Q: What does PBEsol+U give for monoclinic HfGeZrTiO$_{8}$ [P2]?
A: The volume of the unit cell is 150.3 Å³ and the number of atoms in the cell is 12.